compound & symmetry & functional & remark & result & measured \\
\hline
pyrite-type cobalt ditelluride & - & r2SCAN+rVV10 & - & D_calc 8.19 g cm⁻³; energy relative to competing phases 14 meV/atom; cohesive energy (E_coh) 3.51 eV/atom; density of states at the Fermi level 0.25 per eV per atom & CoTe2 (marcasite, Pnnm): density = 8 g/cm³ (from X-ray cell), cohesive energy = 3.1 eV per atom (atomization enthalpy at 298 K, emf cell) \\
Pb₂Ge₃C & No. 156 & r2SCAN & - & D_calc 7.305 g cm⁻³; ⟨dNN⟩ 2.318 Å; unit cell dimension a 4.061 Å; cell parameter along the c axis 10.25 Å; mean first-shell distance at the Pb site 2.623 Å & - \\
glassy In₀.₄₇Sn₀.₃₁Ga₀.₂₂O₁.₆₅₅ & - & r2SCAN+rVV10 & a learned potential made the glass & material density 6.554 g cm⁻³; Young's modulus 119.043 GPa; average number of nearest neighbors per cation 5.535; mean bond distance 2.082 Å; formation energy -1.826 eV/atom & - \\
cristobalite-type boron arsenate & - & r2SCAN & - & D_calc 3.63 g cm⁻³; energy relative to competing phases -60 meV/atom; cohesive energy (E_coh) 5.23 eV/atom & density = 3.64 g/cm³ (tetragonal, 298 K) \\
YbSiN2 & P21/c & r2SCAN & - & D_calc 7.60 g cm⁻³; energy relative to competing phases 86 meV/atom; cohesive energy (E_coh) 5.45 eV/atom & - \\
amorphous Hf76Ti13Al11 oxide & - & r2SCAN+rVV10 & a learned potential made the glass & material density 8.298 g cm⁻³; Young's modulus 151.361 GPa; average number of nearest neighbors per cation 6.137; mean bond distance 2.059 Å; formation energy -3.633 eV/atom & - \\
Al₄In₃AgBa₂ & No. 115 & r2SCAN & - & D_calc 5.37 g cm⁻³ & - \\
ZnMg₃BaTe₅ & No. 198 & r2SCAN & - & D_calc 4.42 g cm⁻³; energy relative to competing phases 64 meV/atom; cohesive energy (E_coh) 3.11 eV/atom & - \\
In4Ta4MoSe10 & Amm2 & rev-vdW-DF2 & - & D_calc 7.91 g cm⁻³; energy relative to competing phases 6 meV/atom; density of states at the Fermi level 0.19 per eV per atom & - \\
Ga₂SiO₅ & No. 150 & r2SCAN & - & D_calc 4.40 g cm⁻³; energy relative to competing phases 25 meV/atom; cohesive energy (E_coh) 5.48 eV/atom & - \\
RhCo₄Ta₃ & No. 65 & r2SCAN & - & D_calc 13.71 g cm⁻³; ⟨dNN⟩ 2.535 Å; unit cell dimension a 6.587 Å; cell parameter along the b axis 8.050 Å; cell parameter along the c axis 4.026 Å; Rh–neighbour distance averaged over the 12 closest atoms 2.674 Å & - \\
ilmenite cadmium metastannate & No. 148 & r2SCAN & - & D_calc 7.13 g cm⁻³; energy relative to competing phases 1 meV/atom; cohesive energy (E_coh) 4.21 eV/atom & CdSnO3 (perovskite type, Pnma): density = 7.615 g/cm³ (X-ray cell volume) \\
NaAlO₂ (sodium aluminate) & No. 62 & r2SCAN+rVV10 & - & D_calc 2.96 g cm⁻³; energy relative to competing phases 41 meV/atom; cohesive energy (E_coh) 5.44 eV/atom & NaAlO2 (orthorhombic, Pna21): density = 2.754 g/cm³ \\
Ga₃S₄ & No. 12 & r2SCAN+rVV10 & - & D_calc 3.42 g cm⁻³; energy relative to competing phases 20 meV/atom; cohesive energy (E_coh) 3.84 eV/atom & - \\
glassy Ge₄₅Se₂₈Sb₁₇Te₁₀ & - & r2SCAN+rVV10 & a learned potential made the glass & material density 5.25 g cm⁻³ & - \\
Ta₂Hf₂Ba₂RbCsO₁₂ & No. 51 & r2SCAN & - & D_calc 7.63 g cm⁻³; energy relative to competing phases 50 meV/atom; cohesive energy (E_coh) 6.63 eV/atom & - \\
Sc4Zr & I4/m & r2SCAN & - & D_calc 3.68 g cm⁻³ & - \\
MoTi & No. 35 & r2SCAN & - & D_calc 7.422 g cm⁻³; ⟨dNN⟩ 2.642 Å; unit cell dimension a 3.153 Å; cell parameter along the b axis 4.646 Å; cell parameter along the c axis 13.18 Å; mean first-shell distance at the Ti site 2.928 Å & - \\
glassy Sn₀.₅₈Zn₀.₄₂O₁.₅₈ & - & r2SCAN+rVV10 & a learned potential made the glass & material density 6.371 g cm⁻³; Young's modulus 121 GPa; average number of nearest neighbors per cation 5.24; mean bond distance 2.041 Å; formation energy -1.70 eV/atom & - \\
Al₂Pd₅Sc & No. 139 & r2SCAN & - & D_calc 8.77 g cm⁻³; energy relative to competing phases -47 meV/atom; cohesive energy (E_coh) 4.91 eV/atom; density of states at the Fermi level 0.23 per eV per atom & - \\
glassy SnO₂-HfO₂-ZnO-In₂O₃ (31.6 mol% HfO₂, 14.7 mol% ZnO and 5.3 mol% In₂O₃, balance SnO₂) & - & r2SCAN+rVV10 & a learned potential made the glass & material density 7.391 g cm⁻³; Young's modulus 122.793 GPa; average number of nearest neighbors per cation 5.771; mean bond distance 2.079 Å; formation energy -2.347 eV/atom & - \\
Co₂RuNb & No. 139 & PBEsol & - & D_calc 10.36 g cm⁻³; ⟨dNN⟩ 2.604 Å; unit cell dimension a 3.685 Å; cell parameter along the c axis 7.363 Å; ⟨d⟩ from the Nb site to its 12 NNs 2.605 Å & - \\
In₃La₂Si & No. 25 & r2SCAN & - & D_calc 6.54 g cm⁻³ & - \\
glassy ZrO₂-MgO (43 mol% MgO, balance ZrO₂) & - & r2SCAN+rVV10 & a learned potential made the glass & material density 4.59 g cm⁻³ & - \\